First-principles data

MnS2 (manganese disulfide) (Pa-3, no. 205); GGA-PBEsol; volume of the unit cell 161.0 Å³; number of atoms in the cell 12